Calculated properties

When GdGaF6 in R-3 is calculated with DFT-r2SCAN, the effective density of valence states at 300 K is 1e+21 per cm³, the distance to the next valence band of its spin is 0.00 eV and the distance to the valence top of the other spin is 0.48 eV.
We ran DFT-r2SCAN on the (101) surface of Cr3Al4 in I4/mmm (ending in half a plane of Cr over Al and Cr) and found that its work function is 4.06 eV.
When the (110) surface of TaPtCuZn in F-43m (8.7 Å film) is calculated with DFT-PBEsol, the surface energy is 2.10 J/m².
When a bromine atom occupying an oxygen site (Br_O) in amorphous O-Ti (33.3 at.% Ti, balance O) (mean over sites) is calculated with DFT-HSE06 (remark: this method missed its lab check; a learned potential made the glass; only 2 of 6 sites gave a value), the vertical level above valence band (charge -1 to 0) is 2.58 eV and the vertical level below conduction band (charge -1 to 0) is 1.66 eV.